First-principles data

Crystal	Space group	Case	Functional	Result
Cd2SnO4	Pbam	-	DFT-r2SCAN	bulk modulus B_0 156 GPa
Y6P2TeSe3	C2/m	-	DFT-r2SCAN	Re ε_r at 633 nm wavelength -0.91; imaginary part of the relative permittivity at 633 nm 3.1
Mg5Rh6Zn	#71	-	DFT-r2SCAN	bulk modulus B_0 136 GPa
DyAuSn	#186	-	DFT-r2SCAN	number of electrons in occupied 5p states per Sn atom 3.2; centroid of the occupied Sn 5p PDOS (E_F = 0) -3.30 eV
copper aluminium disulphide	#115	interstitial H	DD-RSH-CAM	(-1/+1) thermodynamic transition level above the valence band edge 1.66 eV; (-1/+1) thermodynamic transition level below the conduction band edge 1.84 eV
Sc3PtGa5	#189	-	PBEsol + SOC	plasma frequency 2.6 eV; ⟨v_F²⟩^(1/2) 0.42 ×10⁶ m/s; N_↑(E_F) + N_↓(E_F) 0.25 per eV per atom; total e–ph coupling constant 0.16; electron–phonon transport coupling constant λ_tr 0.17; phonon energy at which the cumulative transport electron-phonon coupling reaches half its total 22 meV
InSb2Se3	#164	-	r2SCAN+rVV10	number of electrons in occupied 4p states per Se atom 4.5; centroid of the occupied Se 4p PDOS (E_F = 0) -3.51 eV
iron(II) diphosphate	#2	-	r2SCAN+U and HSE06	maximum polar-mode LO frequency ω_LO 1220 cm^-1
CoTh2I2	#12	-	r2SCAN+rVV10	mean atomic volume 31.9 Å3/atom
W3Al	#223	-	DFT-r2SCAN	d_NN(W–W) 2.49 Å; nearest-neighbour bond length d(W–Al) 2.78 Å
Ru2AuAl3	#65	-	DFT-PBEsol	E_f -0.65 eV atom⁻¹
Y2AgIn	#225	-	DFT-r2SCAN	wavelength of the reflectance dip 400 nm; dip reflectivity R_dip 41 %